Compound	Space group	Method	Result
Pb4SeSnTe4	I4/mmm	SevenNet-l3i5 (machine-learned potential)	unit cell volume 680.3 Å³; number of atoms in the cell 20
h-BN	P63/mmc	vdW-DF3-opt1	cell volume 35.34 Å³; number of atoms in the cell 4
Y4PO4I	C2/m	DFT (PBEsol)	volume of the conventional unit cell (20 atoms) 355.7 Å³
MgO6TeTi	P312	r2SCAN+U	cell volume 100.9 Å³; number of formula units Z 1